Calculated properties

Compound; Space group; Method; Unit cell volume (Z = 1) [Å³]
Ba₂NaAuO₄; No. 123; CAM-B3LYP; 135.2